Computed values

At the r2SCAN+rVV10 level, ZnAl2Te4 (I-4) shows a mean Bader charge (Zn) of 0.59 e, a mean Bader charge (Al) of 1.99 e and a mean Bader charge (Te) of -1.14 e. According to r²SCAN, Ag2AuZn6 (C2/m) has a mean Bader charge (Ag) of -0.39 e, a mean Bader charge (Au) of -0.77 e and a mean Bader charge (Zn) of 0.26 e.